Computed values

CrHfN2 (No. 141) by r2SCAN → cell volume V (16 atoms) 169.0 Å³
KLaWO4 (I4mm) by MACE-MPA-0 (machine-learned potential) → unit cell volume (14 atoms) 208.9 Å³
Sr3Hg2Mg2P4 (P-3m1) by HSE06 → volume of the conventional unit cell 271.5 Å³, number of formula units Z 1, volume per atom 24.68 Å³
KAuS (Cmcm) by r2SCAN+rVV10 → unit cell volume 315.5 Å³, number of atoms in the cell 12, volume per atom 26.29 Å³
V3B4 (No. 71) by HSE03 → unit-cell volume 116.3 Å³, number of atoms in the cell 14
MgZn2S3 (No. 156) by MACE-MPA-0 (machine-learned potential) → volume of the conventional unit cell (Z = 1) 127.3 Å³
TlAlF4 (C2/c) by HSE06 → unit cell volume 341.0 Å³, number of atoms in the cell 24, volume per atom 14.21 Å³
hcp silver (No. 194) by PBE → volume of the unit cell 35.73 Å³, number of atoms in the cell 2, volume per atom 17.86 Å³
AgPSe4 (No. 15) by r2SCAN+rVV10 → conventional cell volume 661.7 Å³, number of atoms in the cell 24
magnesium selenide (No. 136) by optB88-vdW → conventional cell volume 225.1 Å³, number of atoms in the cell 8
Sr3Ta2O7 (No. 139) by r2SCAN → volume of the conventional unit cell 334.6 Å³, number of formula units Z 2
TlAgS (No. 63) by optB86b-vdW → unit cell volume (12 atoms) 305.5 Å³
Ba4PtHg3 (No. 229) by PBEsol → volume of the unit cell 509.3 Å³, number of formula units Z 2
L10 iron palladium (No. 123) by MEAM (force field) → volume of the conventional unit cell 27.30 Å³, number of formula units Z 1
Na8Tl7Ni8InF48 (P312) by HSE06 → cell volume 1024 Å³, number of atoms in the cell 72, volume per atom 14.22 Å³
zinc silicon nitride (No. 122) by r2SCAN → conventional cell volume (Z = 4) 163.9 Å³
scacchite (manganese(II) chloride) (No. 166) by vdW-DF2 → volume of the conventional unit cell (hexagonal axes, 9 atoms) 220.1 Å³, volume per atom 24.46 Å³
BTe (No. 164) by LDA → volume of the conventional unit cell (4 atoms) 82.31 Å³, volume per atom 20.58 Å³
Cu2TiS4 (No. 74) by r2SCAN → cell volume (Z = 4) 497.6 Å³
Y4ZrSi (No. 63) by r2SCAN → volume of the unit cell 4046 Å³, number of atoms in the cell 144
RuIr3 (No. 65) by vdW-DF-cx → cell volume 111.9 Å³, number of atoms in the cell 8, volume per atom 13.99 Å³
NbPdGe (P4/nmm) by PBEsol → volume of the unit cell 98.00 Å³, number of atoms in the cell 6
ZnPbO3 (R32) by PET-OMAD-S (machine-learned potential) → conventional cell volume (hexagonal axes, 30 atoms) 371.7 Å³, volume per atom 12.39 Å³
NbAl12 (No. 204) by PBE → conventional cell volume 450.0 Å³, number of formula units Z 2, volume per atom 17.31 Å³